First-principles data

compound; space group; case; method; remark; result
Ba3SiO5; I4/mcm; Ba-site vacancy, 8h site at (0.18, 0.68, 0); r2SCAN with HSE06 band edges; further charges may be stable; "trap level Et − Ev (-2/-1) 1.20 eV; trap depth Ec − Et (-2/-1) 3.82 eV"
Sn2TeS3; C2/m; H interstitial; hybrid DFT (HSE06); -; "trap level Et − Ev (0/+1) 1.03 eV; trap depth Ec − Et (0/+1) 0.03 eV"
amorphous In0.1429Ga0.1429Zn0.1429O0.5714; -; Sb incorporated on the In site, site average; hybrid DFT (HSE06); "this method failed its lab check; a learned potential made the glass"; "trap level Et − Ev (0/+1) 1.81 eV; trap depth Ec − Et (0/+1) 0.88 eV; trap level Et − Ev (0/+2) 2.23 eV; trap depth Ec − Et (0/+2) 0.46 eV"
β-Ga2O3; C2/m; Li on Ga's site next to Li on Ga's site; PBE0; Li_Ga–Li_Ga(-4) may not be converged; trap level Et − Ev (-4/-3) 3.36 eV
Sr3SbBO3; P63/mmc; Sb-on-O antisite defect; hybrid DFT (HSE06); -; "trap level Et − Ev (+2/+3) 0.24 eV; trap depth Ec − Et (+2/+3) 2.68 eV; trap level Et − Ev (+1/+2) 0.64 eV; trap depth Ec − Et (+1/+2) 2.28 eV; trap level Et − Ev (0/+1) 1.85 eV; trap depth Ec − Et (0/+1) 1.07 eV"
ZrHf7O16; P1; Zr-site vacancy; hybrid DFT (HSE06); -; "trap level Et − Ev (0/+1) 1.09 eV; trap depth Ec − Et (0/+1) 4.81 eV; trap level Et − Ev (-1/0) 1.74 eV; trap depth Ec − Et (-1/0) 4.17 eV; trap level Et − Ev (-2/-1) 1.77 eV; trap depth Ec − Et (-2/-1) 4.14 eV"
Zn2TiO4; P4322; Ti vacancy; hybrid DFT (HSE06); further charges may be stable; "trap level Et − Ev (-2/-1) 1.80 eV; trap depth Ec − Et (-2/-1) 2.36 eV; trap level Et − Ev (-4/-2) 2.14 eV; trap depth Ec − Et (-4/-2) 2.02 eV"
Zn3MgSe4; P-43m; Zn-on-Se antisite defect; r2SCAN with HSE06 band edges; -; "trap level Et − Ev (+1/+2) 1.45 eV; trap depth Ec − Et (+1/+2) 1.18 eV; trap level Et − Ev (0/+1) 1.67 eV; trap depth Ec − Et (0/+1) 0.96 eV; trap level Et − Ev (-1/0) 2.29 eV; trap depth Ec − Et (-1/0) 0.35 eV"
smithsonite (ZnCO3); R-3c; Cl on O's site; hybrid DFT (HSE06); -; "trap level Et − Ev (-1/+1) 3.98 eV; trap depth Ec − Et (-1/+1) 1.84 eV"
amorphous Al0.25Hf0.125O0.625; -; Ba incorporated on the Al site, site average; DFT (r2SCAN); "the same calculation in HSE06 failed its lab check; a learned potential made the glass"; trap level Et − Ev (-1/0) 0.52 eV
β-Si3N4; P63/m; P–Hf complex (P_{Si}–Hf_{Si}); hybrid DFT (HSE06); -; "trap level Et − Ev (-1/+1) 3.69 eV; trap depth Ec − Et (-1/+1) 2.09 eV; trap level Et − Ev (-3/-1) 4.67 eV; trap depth Ec − Et (-3/-1) 1.10 eV"
delafossite CuGaO2; R-3m; interstitial H; DD-RSH-CAM; -; "trap level Et − Ev (0/+1) 0.68 eV; trap depth Ec − Et (0/+1) 2.50 eV; trap level Et − Ev (-1/0) 3.04 eV; trap depth Ec − Et (-1/0) 0.14 eV"
GaZnBaF7; P21/c; F-site vacancy, Wyck. 4e, frac. coords [0.02, 0.52, 0.73]; r2SCAN with HSE06 band edges; further charges may be stable; "trap level Et − Ev (-1/+1) 5.33 eV; trap depth Ec − Et (-1/+1) 2.08 eV"
cinnabar HgTe; -; F incorporated on the Te sublattice; hybrid DFT (HSE06); -; "trap level Et − Ev (-1/+1) 0.60 eV; trap depth Ec − Et (-1/+1) 0.35 eV"
α-quartz SiO2; -; Cu–C complex (Cu_{i}–C_{Si}); PBE0; C_Si–Cu_i can rearrange into a lower defect; "trap level Et − Ev (+1/+2) 2.25 eV; trap level Et − Ev (0/+1) 5.32 eV"
NbMg2LaN4; Pmn21; C incorporated on the N sublattice, site at 0 0.14 0.53, multiplicity 2, Wyckoff letter a; hybrid DFT (HSE06); further charges may be stable; "trap level Et − Ev (0/+3) 1.16 eV; trap depth Ec − Et (0/+3) 2.34 eV; trap level Et − Ev (-1/0) 1.37 eV; trap depth Ec − Et (-1/0) 2.14 eV"